orthorhombic KLuZnS₃ (space group Cmcm) | r2SCAN | ΔE_f -1.73 eV/atom
Zn5SeS4 (space group I-4m2) | r2SCAN | ΔE_f -0.95 eV/atom
Cs2Ba3I8 (space group C2/m) | r2SCAN+rVV10 | ΔE_f -1.92 eV/atom
tetragonal Sr₂Ir₄Sn₃Sb (space group P-4m2) | r2SCAN | ΔE_f -0.54 eV/atom
tetragonal Mg₂FePt₉ (space group P4/mmm) | r2SCAN | ΔE_f -0.52 eV/atom
hexagonal Th₂Fe₇ | r2SCAN | ΔE_f 0.04 eV/atom
rhombohedral HfTi₂Ta₂N₅ (space group R-3m) | BEEF-vdW | ΔE_f -1.31 eV/atom
tetragonal CoRh₄ZnGa₂ (space group P4/mmm) | r2SCAN | ΔE_f -0.53 eV/atom
MgHfZn17 (space group R3m) | r2SCAN | ΔE_f -0.08 eV/atom
Sr2Al3Sn (space group R-3m) | rSCAN (remark: doubtful: it includes the strain energy of another functional's geometry) | ΔE_f -0.38 eV/atom
YSc5Pd6 (space group Cmmm) | r2SCAN | ΔE_f -0.89 eV/atom
GeTeSe (space group P1) | r2SCAN+rVV10 | ΔE_f -0.10 eV/atom
orthorhombic Na₂HgGeO₄ (space group Pmn2₁) | r2SCAN | ΔE_f -1.53 eV/atom
tetragonal Ba₃GeO₅ (space group P4/ncc) | r2SCAN | ΔE_f -2.74 eV/atom
triclinic Cs₂LiNbS₄ (space group P-1) | r2SCAN+rVV10 | ΔE_f -1.48 eV/atom
monoclinic BaSrAg₂SbAs (space group C2/m) | r2SCAN+SOC (remark: doubtful: it includes the strain energy of another functional's geometry) | ΔE_f -0.91 eV/atom
Ta2Nb4MoC7 (space group R-3m) | MACE-MPA-0 (machine-learned potential) | ΔE_f -0.47 eV/atom
Ac2PH2I (space group P-3m1) | r2SCAN | ΔE_f -1.34 eV/atom
triclinic Cr₁₉S₃₀ (space group P-1) | r2SCAN | ΔE_f -0.98 eV/atom
Hf4Pt4BiSb3 (space group Fmm2) | MACE-MPA-0 (machine-learned potential) (remark: doubtful: it includes the strain energy of another functional's geometry) | ΔE_f -0.68 eV/atom
hexagonal NaLiS₂ (space group P-6m2) | TPSS | ΔE_f -0.83 eV/atom
monoclinic Ag₃HfF₇ (space group Cm) | SevenNet-0 (machine-learned potential) | ΔE_f -2.25 eV/atom
monoclinic La₃Mg₇In₄ (space group C2/m) | r2SCAN+rVV10 | ΔE_f -0.39 eV/atom
PbZn2SiN4 (space group Pmn21) | HSE06 | ΔE_f -0.16 eV/atom